{"compound": "CaAuZn₂Sn", "space_group": "I4mm", "system": "at the lattice parameters of CaAuZn₂Ge", "method": "MACE-MPA-0 (machine-learned potential)", "remark": "without LO-TO splitting", "highest optical phonon frequency at Γ [cm^-1]": 205}
{"compound": "MgTiAgAu", "space_group": "F4̄3m", "method": "r2SCAN", "wavelength of the dip in R(λ) [nm]": 460, "R_min at the reflectivity dip [%]": 40}
{"compound": "Sr₄GeSe₅", "space_group": "I4", "method": "r²SCAN+rVV10", "remark": "has imaginary modes; without LO-TO splitting", "highest optical phonon frequency at Γ [cm^-1]": 189}
{"compound": "Gd2S3-type Sc2O3", "space_group": "Pnma", "method": "r2SCAN", "percent change in lattice parameter a per 1% change in volume": 0.17, "per cent change in b-axis length for a unit-cell volume change of 1 per cent": 0.23, "percent c-axis strain at 1% volumetric strain": 0.60}
{"compound": "Sc₂TiCu", "space_group": "P4/mmm", "method": "r2SCAN", "d ln M/d ln V": 1.59, "inverse volume compressibility [GPa]": 76.7}
{"compound": "CaLa₂Si₂", "space_group": "P4/mbm", "method": "r2SCAN", "electron population outside the atomic regions per formula unit": 0.32}
{"compound": "SrCdB₂O₅", "space_group": "C2/c", "method": "r2SCAN", "specific heat capacity at constant volume c_V (T = 298 K) [J g⁻¹ K⁻¹]": 0.489}
{"compound": "Ca6NbO8", "space_group": "Fm-3m", "method": "r2SCAN", "magnetization M [μ_B/atom]": 0.00}
{"compound": "HfFeP", "space_group": "P6̄2m", "method": "r2SCAN", "shear modulus μ [GPa]": 111, "elastic modulus (E) [GPa]": 278}
{"compound": "amorphous Si4O5N2", "system": "interstitial O", "method": "HSE06", "remark": "this method missed its lab check in oxides; a learned potential made the glass; HSE06 spreads holes too much in silica; only 2 of 6 sites gave a value", "1σ site-to-site variation in the vertical trap level above E_V, charge state change 0 to +1 [eV]": 0.35}
{"compound": "Ca₃Cu₉Al₂", "space_group": "Immm", "method": "r2SCAN", "free-carrier plasma energy without interband screening [eV]": 4.92, "smallest principal Drude plasma energy ħω_p [eV]": 2.85, "lowest bulk plasmon energy [eV]": 11.80, "−ε′/ε″ (633 nm)": 1.1, "solar absorptivity of the opaque material [%]": 29, "T_lum (film thickness 10 nm) [%]": 40}
{"compound": "RbK₂CrCl₆", "space_group": "P2₁/c", "method": "r²SCAN+U+rVV10", "⟨q_Bader⟩(Rb) [e]": 0.86, "⟨q_Bader⟩(K) [e]": 0.87, "⟨q_Bader⟩(Cr) [e]": 1.69, "⟨q_Bader⟩(Cl) [e]": -0.71}
{"compound": "BaTiSi₃O₉(112̄0) on SnO₂(101)", "method": "r²SCAN+rVV10 with HSE06 band edges", "valence band lineup (film measured from the substrate) [eV]": -0.655, "conduction band lineup (film measured from the substrate) [eV]": 1.56}
{"compound": "Sc₂NF", "space_group": "P6₃/mmc", "method": "r2SCAN", "formation enthalpy [eV per atom]": -2.28}
{"compound": "Zn₃Mo₂O₉", "space_group": "P2₁/m", "system": "aluminum incorporated on the zinc sublattice (AlZn), 2a (0, 0, 0)", "method": "HSE06", "remark": "further charges may be stable", "(+/0) thermodynamic transition level above the valence band edge [eV]": 3.70, "donor ionization energy (+/0) [eV]": 0.80, "acceptor ionization energy (0/-) [eV]": 4.14, "(0/-) thermodynamic transition level below the conduction band edge [eV]": 0.35}
{"compound": "LiHfIrSn", "space_group": "F-43m", "method": "r²SCAN+D3(BJ)", "ε_s": 24.7}
{"compound": "ZrCrRuAl", "space_group": "F4̄3m", "method": "r2SCAN", "effective mass of electrons [m_0]": 0.40}
{"compound": "CuMg₆ZnO₈", "space_group": "P4/mmm", "method": "r²SCAN+U", "V_zz at the Cu nucleus [×10²¹ V/m²]": 17.7, "copper electric field gradient (EFG) asymmetry parameter": 0.00, "unsigned quadrupole coupling constant (QCC) of Cu [MHz]": 94.4, "highest pure quadrupole resonance frequency of copper [MHz]": 47.2, "V_zz at the Zn nucleus [×10²¹ V/m²]": 1.05, "zinc electric field gradient (EFG) asymmetry parameter": 0.00}
{"compound": "Bi₄O₅I₂", "space_group": "P2₁", "method": "HSE06", "computed direct band gap [eV]": 3.33, "computed band gap with SOC [eV]": 2.62, "computed SOC-corrected minimum direct gap [eV]": 2.69, "experimental value": "optical gap 2.18 eV (monoclinic, previously reported value)"}
{"compound": "MgZnAl₂", "space_group": "I4̄m2", "method": "r2SCAN", "average Bader volume of Mg [Å^3]": 6.0, "average Bader volume of Zn [Å^3]": 20.8, "average Bader volume of Al [Å^3]": 20.4}
{"compound": "RhPt₅", "space_group": "C2/m", "system": "under uniaxial strain of +1.2% in the [100] direction", "method": "HSEsol", "cell volume per atom [Å^3/atom]": 14.6}
{"compound": "TiRu₆Si₅", "space_group": "C2/m", "system": "neutral silicon monovacancy (VSi) (site 1 of 3), 36-site supercell", "method": "r²SCAN+SOC", "N(E) within ~0.4 eV of E_F [states/eV per atom]": 0.203}
{"compound": "AlB2-type hafnium diboride", "space_group": "P6/mmm", "method": "HSE06", "unit cell dimension a [Å]": 3.135, "unit-cell edge length c [Å]": 3.478, "experimental value": "a = 3.141, c = 3.47 Å (ZrB2 type, hexagonal, X-ray diffraction)"}
{"compound": "MnHfF6", "space_group": "Fm-3m", "system": "spins tetrahedral", "method": "LDA+U", "computed E_g [eV]": 4.36}
{"compound": "MgHgTe₂", "space_group": "R3m", "system": "silver in an interstitial position (Agᵢ)", "method": "the study of a defect (r²SCAN+rVV10, against HSE06's band edges)", "ΔE_f of the defect at midgap under optimal growth conditions for its formation [eV]": 0.37, "formation energy of the interstitial with the Fermi level at midgap, referenced to the pure element [eV]": 0.37}
{"compound": "Ag₂MgSiS₄", "space_group": "Pc", "system": "(110) face", "method": "r2SCAN", "surface energy [J/m2]": 0.36}
{"compound": "Ag₃UBr₂Cl₆", "space_group": "C2/m", "method": "r²SCAN+U", "electron m* (∥ b) [m_0]": 6.8, "electron effective mass m_e* along the c direction [m_0]": 40}
{"compound": "SrAu₄As₄", "space_group": "I4/m", "method": "PET-MAD-S 1.6 (machine-learned potential)", "cell volume per atom [Å^3/atom]": 23.1}
{"compound": "niobium dioxyfluoride", "space_group": "Cc", "system": "evaluated at temperature T = 300 K", "method": "r2SCAN", "phonon frequency below which 50% of the heat is carried [cm^-1]": 95, "phonon frequency below which 90% of the heat is carried [cm^-1]": 286}
{"compound": "CaYZn₂Ga₂", "space_group": "P3̄m1", "system": "biaxially strained by +1% in the (0001) plane", "method": "PET-MAD-S 1.6 (machine-learned potential)", "strain energy [meV atom⁻¹]": 1.806, "mean in-plane normal stress in the tension-positive convention [GPa]": 1.376}
{"compound": "HfTa(PO₄)₃", "space_group": "R3c", "method": "r2SCAN", "upper limit of the phonon spectrum [cm^-1]": 1297, "phonon band centre [cm^-1]": 501, "T_D derived from the average phonon frequency [K]": 960, "width of the largest phonon bandgap [cm^-1]": 275, "ZPVE [meV atom⁻¹]": 93.1, "specific heat capacity at constant volume c_V (T = 298 K) [J g⁻¹ K⁻¹]": 0.424}
{"compound": "VRhIrGa", "space_group": "I4̄m2", "method": "r²SCAN + spin-orbit coupling", "magnetic anisotropy energy (MAE) [meV per magnetic atom]": 0.12, "spin magnetization [T]": 0.10}